DFT results

r2SCAN meta-GGA gives Cs2WSe2S2 (Pnma, #62) a unit-cell volume (Z = 4) of 1019 Å³.